Calculated properties

We ran r2SCAN on Mg4Ag2Al (R-3m) and found that its resistivity–mean free path product along the worst axis is 13.4 ×10⁻¹⁶ Ω m².

We ran r²SCAN with HSE06 band edges on yttrium at the calcium position (YCa) in orthorhombic Ca2Ge (4c site (0.15, 0.25, 0.58), most favorable growth conditions for this defect) and found that its E_form at the VBM (q = +1) is -0.35 eV and its E_form at the VBM (q = 0) is 0.38 eV.

When Ca2Pt2Zn (Immm) is calculated with r2SCAN, the ΔE_f is -1.0 eV per atom.

We ran r²SCAN+U on a random alloy of V0.875Ge0.125O2 (Pmma) (remark: The cell didn't keep the structure that is given, since the atoms of one kind of site moved 0.10 Å together, so its values are those of a distorted form) and found that its alloy formation energy relative to the end members is -0.4 meV atom⁻¹, its interaction parameter Ω is -0.010 eV per shared site, its net spin moment m_s is 0.29 μ_B/atom, its density is 4.85 g/cc and its relative excess volume V^E/V_Vegard is -0.1 %.